DFT results

* orthorhombic CuScSe2 (Pmm2), 0.5 GPa: vdW-DF2 volume 26.1 Å³ per atom